First-principles data

| crystal | space group | system | functional | remark | result | lab value |
|---|---|---|---|---|---|---|
| Ba₄VN₄ | P-1 | - | r2SCAN shifted to the HSE06 gap | - | refractive index at long wavelengths 3.53; electronic permittivity 12.4; refractive index at 589 nm 2.80; birefringence at long wavelengths 1.254; birefringence at 589 nm 0.192; onset of direct absorption at 1 per μm 0.46 eV | - |
| K2Ca4Si8O21 | P-1 | - | r²SCAN | - | shear modulus 41.3 GPa; Young's modulus 104 GPa; Poisson ratio 0.26; density 2.76 g/cm³; hydrostatic bulk modulus 71.2 GPa; universal anisotropy index 0.25 | - |
| Ni₇Co | R-3m | at the lattice parameters of Fe₇Co | GGA-PBEsol | - | density of states within about 0.2 eV of the Fermi level 1.586 states/eV per atom; spin polarisation near the Fermi level -71.68 %; largest spin moment on one atom 1.928 μB | - |
| BaTiO₃ | P-3m1 | - | r²SCAN | - | energy above hull 35 meV/atom; cohesive energy 6.42 eV/atom; density 5.81 g/cm³ | BaTiO3 (phase II): density = 6.02 g/cm³ (calculated density, as from X-ray cell) |
| GeTe₂ | P2₁/c | - | rVV10 | without LO-TO splitting | highest zone-center phonon frequency 209 cm⁻¹ | - |
| Ba₆PtIn₂O | Fm-3m | - | r²SCAN | - | net magnetic moment 0.18 μB per atom | - |
| MgCd₂Zn₃Se₆ | Pmm2 | - | r²SCAN | - | volume 25.2 Å³ per atom | - |
| Tl₂Cu₂ZrSe₄ | C2/m | - | SevenNet-0 (machine-learned potential) | - | bulk modulus 20 GPa | - |
| BeCdSn2P4 | I-4 | electrons | r2SCAN with spin–orbit coupling | - | Seebeck coefficient at 900 K (doping 1e+18 per cm³) -604 μV/K; Seebeck coefficient at 900 K (doping 1e+19 per cm³) -413 μV/K; Seebeck coefficient at 900 K (doping 1e+20 per cm³) -236 μV/K; Seebeck coefficient at 900 K (doping 1e+21 per cm³) -132 μV/K | - |
| SbI₅Cl₆ | P-1 | - | r2SCAN+rVV10 | - | field gradient Vzz (Sb) 9.43 ×10²¹ V/m²; field gradient's asymmetry (Sb) 0.53; quadrupole coupling size (Sb) 124 MHz; highest NQR line (Sb) 35.4 MHz | - |
| Ni₂CuSn | P6₃/mmc | - | GGA-PBEsol | - | bulk modulus 152 GPa | - |
| PbAs₂O₆ | P-31m | - | r²SCAN | - | shear modulus 62 GPa; Young's modulus 160 GPa | - |